Simulation summary

Q: What does r2SCAN+rVV10 give for a-Nb–La–Ti–Si–O (18.9 at.% Nb, 5.3 at.% La, 3.7 at.% Ti, 3.1 at.% Si and 68.9 at.% O) (remark: a learned potential made the glass; this method failed its lab check; its conductivities tend to be low)?
A: The Allen-Feldman thermal conductivity (600 K) is 0.894 W/(m K).